Calculated properties

TbPt2Cu3(21-30) (P6/mmm, no. 191) / r²SCAN / surface energy σ: 1.71 J m⁻²
Heusler Ni2NbSn(111), nonmagnetic calculation / r²SCAN / surface energy σ: 1.48 J m⁻²
In4GaAs5(11-20) (R3m, no. 160), thickness t = 4.2 Å / r²SCAN / surface energy σ: 0.46 J m⁻²
NbVO5 (Cc), (22-1) surface / r²SCAN (remark: may be polar) / surface energy σ: 0.78 J m⁻²
chalcopyrite ZnSnAs2 (I-42d), (001) surface / r²SCAN / surface energy σ: 0.74 J m⁻²
rhombohedral chromium(III) sulfide(0001), outermost layer a half-occupied layer of Cr, subsurface 3 S / r²SCAN / surface energy σ: 0.89 J m⁻²
Zr5Rh4Cu(110) (P4/mmm, no. 123), thickness t = 9.3 Å / r²SCAN / surface energy σ: 1.54 J m⁻²
TlSc4N3(10-11) (P6_3/mmc, no. 194) / r²SCAN / surface energy σ: 1.55 J m⁻²
TiSi7C8(0001) (P3m1, no. 156) / r²SCAN (remark: may be polar) / surface energy σ: 3.62 J m⁻²
rhombohedral sodium azide(01-12), outermost layer N, subsurface NaN / r²SCAN / surface energy σ: 0.17 J m⁻²
Ta2CN(11-20) (P3m1, no. 156), thickness t = 4.8 Å / DFT-LDA (remark: doubtful: it includes the strain energy of another functional's geometry) / surface energy σ: 1.88 J m⁻²
Zr2RhAu6(001) (C2/m, no. 12), thickness t = 12.5 Å / GGA-PBEsol / surface energy σ: 1.73 J m⁻²